trigonal NaSi (P3m1, no. 156)
functional: r2SCAN+D3(BJ)
a: 3.820 angstrom
c lattice constant: 8.085 angstrom
density ρ: 1.660 g/cm3
avg. NN distance rNN: 2.660 angstrom

rhombohedral ordered Cs0.5Rb0.125K0.375H (R-3m, no. 166)
functional: r2SCAN+rVV10
average electron effective mass: 0.53 mₑ

tetragonal Zn2PdCo (P4/mmm, no. 123)
functional: PBEsol+DMFT
maximum dynamically screened moment of a d shell in the paramagnetic state: 0.314 Bohr magnetons
largest instantaneous d-shell magnetic moment: 1.340 Bohr magnetons
quasiparticle mass enhancement 1/Z: 1.622

Ba2AlPaO6 (Fm-3m)
functional: r2SCAN
mean atomic volume: 14.2 Å³/atom

cubic RhMgLiH6 (F-43m, no. 216)
functional: HSE06+BSE
lowest bright exciton energy: 4.096 eV
refractive index at λ = 589 nm from the Bethe–Salpeter equation: 2.382

hexagonal Hf2S (P63/mmc, no. 194)
functional: derived from ABINIT (r2SCAN) and from the RPA on formation and cohesion (on r2SCAN's orbitals)
random-phase approximation energy of formation relative to the DFT value: 0.055 eV atom⁻¹

orthorhombic NiMo2WB3 (Cmcm, no. 63)
functional: Meep, on r2SCAN
dense-line contrast of the mask: 94.6 %
mask-induced best-focus difference between two pitches: 6.3 nm

MgSn5 (R32)
functional: rev-vdW-DF2
mean atomic volume: 26.3 Å³/atom